DFT results

Tb2B (R-3m)
functional: SevenNet-l3i5 (machine-learned potential)
remark: doubtful: it relaxed to a cell whose proportions differ from the given one's by over 8%
min. optical phonon freq. at Γ (imag. as negative): 72.73 cm⁻¹

PtPbAsO<sub>6</sub> (P312)
functional: HSE03
min. optical phonon freq. at Γ (imag. as negative): 102.9 cm⁻¹

Cs<sub>3</sub>Pu<sub>3</sub>SnS<sub>8</sub> (R-3m)
functional: r²SCAN+rVV10
closest Sn–S contact distance: 2.66 Å
closest Pu–S contact distance: 2.78 Å
closest Cs–S contact distance: 3.48 Å

Pa-3 MgTe<sub>2</sub> (100) on top of Cmc2<sub>1</sub> Si<sub>2</sub>N<sub>2</sub>O (110)
functional: r²SCAN+rVV10 with HSE06 band edges
valence band discontinuity ΔE<sub>v</sub> (positive if higher in the film): 1.82 eV
conduction band discontinuity ΔE<sub>c</sub> (positive if higher in the film): -3.09 eV

Ba<sub>2</sub>Pt<sub>4</sub>ZnSn<sub>3</sub> (P-4m2)
functional: r2SCAN
average Bader volume per Ba atom: 25.2 Å3
average Bader volume per Pt atom: 26.8 Å3
average Bader volume per Zn atom: 15.8 Å3
average Bader volume per Sn atom: 20.8 Å3

Rb<sub>2</sub>Pd<sub>3</sub>P<sub>2</sub> (C2)
functional: r²SCAN+rVV10
mean atomic volume: 25.1 Å³/atom

NiAu<sub>2</sub> (C2/m), at 16 gigapascals
functional: r2SCAN
total magnetic moment per atom: 0.17 μ_B/atom

C15b Laves phase MgCu<sub>4</sub>Sn
functional: r2SCAN
T<sub>c</sub> (μ* = 0.10): 0.00 K
T<sub>c</sub> (μ* = 0.16): 0.00 K

a-(TiO<sub>2</sub>)<sub>0.51</sub>(TeO<sub>2</sub>)<sub>0.49</sub>
functional: r²SCAN+rVV10
remark: a learned potential made the glass
harmonic specific heat at 100 K: 0.203 J/g·K
harmonic specific heat at 150 K: 0.301 J/g·K
harmonic specific heat at 200 K: 0.376 J/g·K
harmonic specific heat at 250 K: 0.433 J/g·K
harmonic specific heat at 300 K: 0.475 J/g·K
harmonic specific heat at 400 K: 0.529 J/g·K

MgGa<sub>2</sub>O<sub>4</sub> (Cm)
functional: r2SCAN
shear modulus: 97.0 GPa
Young modulus: 249 GPa
Poisson ratio: 0.28
mass density: 5.32 g/cm^3
bulk modulus of elasticity: 192 GPa
elastic anisotropy (universal index): 0.56
experiment: MgGa2O4 (spinel, Fd-3m): density = 5.298 g/cm³ (X-ray density), bulk modulus = 192 GPa (single crystal, 298 K, derived from measured elastic stiffnesses)

Sn<sub>3</sub>PbO<sub>8</sub> (Pm), (001) in-plane biaxial strain of +1%
functional: PBEsol
optical transition energy (median): 6.571 eV
ΔE vs. the undeformed cell: 1.386 meV atom⁻¹
average in-plane stress (σ<sub>xx</sub> + σ<sub>yy</sub>)/2 (tensile > 0): 1.952 GPa

12H-Na<sub>2</sub>Ba<sub>6</sub>Ru<sub>2</sub>V<sub>2</sub>O<sub>17</sub>
functional: r²SCAN shifted to the HSE06 gap
n(0): 2.05
electronic part of the relative permittivity (ε<sub>el</sub>): 4.22
optical constant n at 589 nm: 2.14
static electronic birefringence: 0.072
birefringence value (Δn) at λ = 589 nm: 0.103
constringence: 13

SrRuTeO6 (P312), -2.25% biaxial strain in the (0001) plane
functional: HISS
total magnetic moment per atom: 0.22 μ_B/atom

LiZn<sub>5</sub>BeAl<sub>3</sub>As<sub>2</sub>S<sub>8</sub> (P1)
functional: r2SCAN
mean atomic volume: 19.7 Å³/atom

Mn<sub>3</sub>Pd<sub>12</sub>Pt (P4/mmm)
functional: r2SCAN
bulk elastic modulus: 173 GPa

ThMn<sub>2</sub>Si<sub>2</sub> (I4/mmm)
functional: r2SCAN
occupation n_6d per Th atom: 3.1
centre of gravity of the occupied Th 6d states with respect to the Fermi energy: -2.82 eV
occupation n_5f per Th atom: 0.5
centre of gravity of the occupied Th 5f states with respect to the Fermi energy: -1.85 eV
occupation n_3d per Mn atom: 5.7
centre of gravity of the occupied Mn 3d states with respect to the Fermi energy: -2.90 eV

FeSb<sub>2</sub>F<sub>8</sub> (P-1)
functional: r²SCAN+U+rVV10 shifted to the HSE06 gap
n(0): 1.70
electronic part of the relative permittivity (ε<sub>el</sub>): 2.90
optical constant n at 589 nm: 1.73
static electronic birefringence: 0.079
birefringence value (Δn) at λ = 589 nm: 0.086
constringence: 32

SnO (P4/ncc)
functional: r²SCAN+rVV10
theoretical bandgap: 1.76 eV
experiment: SnO (P4/nmm): band gap = 0.7 eV (indirect, optical absorption)

zinc-blende Ge<sub>0.5</sub>Si<sub>0.5</sub>(110) surface, top layer GeSi, then GeSi, from the bulk band edges
functional: HSE06
surface EA: 4.03 eV

Ca<sub>2</sub>MgTeO<sub>6</sub> (C2/m)
functional: r2SCAN
average partial charge on calcium by Bader partitioning: 1.62 e
average partial charge on magnesium by Bader partitioning: 1.77 e
average partial charge on tellurium by Bader partitioning: 3.47 e
average partial charge on oxygen by Bader partitioning: -1.41 e

CoCrSe<sub>3</sub> (Cmc2<sub>1</sub>)
functional: r2SCAN
total magnetic moment per atom: 0.84 μ_B/atom

K2NiF4-type Sr<sub>2</sub>CoO<sub>4</sub>
functional: PBEsol+DMFT at 600 K with no U on the anions
DMFT-calculated visible light transmission (VLT) through a 10 nm metal layer: 74 %
DMFT optical conductivity integrated up to 0.5 eV, normalized to the band-structure value: 69 %
α<sub>sol</sub> (flat surface, DMFT): 63.6 %
DMFT-calculated linear absorption coefficient for 5000 nm light: 20.0 per μm
reflectance at a wavelength of 5000 nm from dynamical mean-field theory: 69 %
PM-phase bandgap E<sub>g</sub> in the DMFT calculation of optical spectra: 0.0 eV

CuInAl4S8 (R3m), at 600 K
functional: r2SCAN
lattice thermal conductivity: 2.4 W/m·K
k<sub>L</sub> (no isotope scattering): 2.4 W/m·K
κ<sub>lat</sub> (grain size 100 nm): 1.8 W/m·K
thermal diffusivity of the lattice: 1.1 mm²/s
constant-volume heat capacity: 2.16 MJ/(m³ K)
heat-capacity-weighted phonon–phonon linewidth in per cent of frequency: 4.7

Mg<sub>4</sub>CuZn (I422)
functional: mBEEF
remark: doubtful
DOS within ~0.2 eV of E<sub>F</sub>: 0.304 states/eV per atom